DFT results

formula, method, remark, Φ_Bn [eV], Φ_Bp [eV]
Si(100)–Lu5Si3 interface, r²SCAN with HSE06 band edges, this method failed its lab check, 0.23, 0.89
BeTe(110)–TaN interface, r²SCAN with HSE06 band edges, this method failed a lab check: a barrier's change between two contacts on one III–V crystal; this method failed a lab check: a barrier's change between two nitrides or other such compounds on Si or Ge, 1.99, 0.417